DFT results

1. Sr$_3$IrGa (Pmmn): DFT (r2SCAN) theoretical band gap 0.00 eV